Y₁₇Zr₂₀N₄₀ (space group No. 160) by r2SCAN meta-GGA → elastic shear modulus 119 GPa, modulus of elasticity in tension 295 GPa